Simulation summary

When ZrMo₂O₈ (space group C2/m, #12) is calculated with r2SCAN+rVV10, the cell volume is 314.2 Å³ and the number of formula units Z is 2.